MnFe3N4 [P-43m, no. 215], isolated Cu impurity
functional: r2SCAN
ΔH_sol(Cu): 1.52 eV
E_sol(Cu) at the solubility limit: 1.52 eV
change in crystal volume on incorporating a single copper impurity: -2.4 Å3
excess of the dissolution enthalpy at saturation over its element-referenced value: 0.00 eV

Zr4AlC3 [P6_3/mmc, no. 194], isolated Cu impurity
functional: r2SCAN
ΔH_sol(Cu): 0.86 eV
E_sol(Cu) at the solubility limit: 1.20 eV
change in crystal volume on incorporating a single copper impurity: -1.2 Å3
excess of the dissolution enthalpy at saturation over its element-referenced value: 0.34 eV